Computed values

HSE06 + SOC predicts that holes in Cd2Si2As3P (space group C2) has a S at carrier concentration 1e+18 cm⁻³ and T = 300 K of 365 μV K⁻¹, a S at carrier concentration 1e+19 cm⁻³ and T = 300 K of 193 μV K⁻¹, a S at carrier concentration 1e+20 cm⁻³ and T = 300 K of 102 μV K⁻¹ and a S at carrier concentration 1e+21 cm⁻³ and T = 300 K of 63 μV K⁻¹.
DFT-r2SCAN gives Ca2PtCu3Ge4 (space group No. 115) a modulus of elasticity in shear of 28.6 GPa, an elastic modulus of 77.7 GPa, a Poisson's ratio ν of 0.36, a mass density of 7.11 g/cm3, a bulk modulus under hydrostatic loading of 90.2 GPa and a universal anisotropic index of 0.21.
DFT-r2SCAN gives stannite CuZn2GaSe4 (space group No. 121) a Zn quadrupolar coupling constant C_Q (absolute value) of 0.417 MHz, a Zn NQR frequency ν_NQR (highest line) of 0.125 MHz, a principal EFG component V_zz at the Ga site of -0.20 ×10²¹ V/m², a Ga quadrupolar asymmetry parameter η_Q of 0.00, a Ga quadrupolar coupling constant C_Q (absolute value) of 0.833 MHz and a Ga NQR frequency ν_NQR (highest line) of 0.417 MHz.
DFT-PBEsol gives KCa2InCl6 (space group R3) a lowest zone-center optical phonon frequency (negative if imaginary) of 51.67 1/cm, a ⟨ε_∞⟩ of 3.121, a polarization-averaged long-wavelength refractive index of 1.767 and a refractive index difference n_e − n_o of -0.024.
DFT-r2SCAN gives Nb2MoRu (space group No. 123) an imaginary part of the interband dielectric function at 3 eV of 23 and an imaginary part of the interband dielectric function at 5 eV of 19.
r²SCAN+U predicts that ABW-type CsFeSiO4 has a theoretical E_gap of 3.44 eV.
DFT-r2SCAN gives Sc2Cu2Sn (space group No. 65) a Fermi-level density of states of 0.80 per eV per atom.
DFT-r2SCAN gives V3W13 (space group No. 38) a DOS at the Fermi level (SOC included) of 0.37 per eV per atom and a binding energy per atom relative to free atoms (SOC included) of 7.11 eV/atom.